DFT results

We ran DFT (PBEsol) on tetragonal Ir3Co [I4/mmm, tetragonal] (ε_[001] = -1%, uniaxial) and found that its mean transverse strain is 0.322 %.
We ran r2SCAN meta-GGA on CdS [P42/mnm] (-2.4% uniaxial strain along [110]) and found that its mean transverse strain is 0.771 %.
We ran HSE06+D3 on LaFCl2 [R3m] (+1% uniaxial strain along [1-100]) and found that its mean transverse strain is -0.358 %.